First-principles data

GGA-PBEsol gives MgSnGeO4 in Pnma a volume of the conventional unit cell of 440.7 Å³ and a number of atoms in the cell of 28. GGA-PBE gives Cd2HfSiO6 in Cm a volume of the conventional unit cell of 228.5 Å³ and a number of formula units Z of 2. PET-MAD-S 1.6 (machine-learned potential) gives Sn2PbSiGe4 in Pm a volume of the conventional unit cell of 222.4 Å³ and a number of atoms in the cell of 8. r²SCAN gives Y2O2Te in I4/mmm a volume of the conventional unit cell of 191.9 Å³ and a number of atoms in the cell of 10. GGA-PBEsol predicts that Co3Ir in P-6m2 has a volume of the conventional unit cell (4 atoms) of 46.67 Å³ and a volume per atom of 11.67 Å³. BEEF-vdW predicts that hexagonal LiO in P63/mmc has a volume of the conventional unit cell of 66.28 Å³ and a number of atoms in the cell of 8. HISS predicts that ordered ScSb0.5As0.25P0.25 in P-3m1 has a volume of the conventional unit cell of 179.0 Å³ and a number of atoms in the cell of 8. optB88-vdW gives CdAgRhH6 in F-43m a volume of the conventional unit cell (36 atoms) of 335.4 Å³.